Crystal & Symmetry & Method & Energy difference ΔE with respect to the Pmn21 ordered configuration [meV per atom] \\
\hline
ordered CdS0.75Se0.25 & Pm, no. 6 & PBEsol & 2.084 \\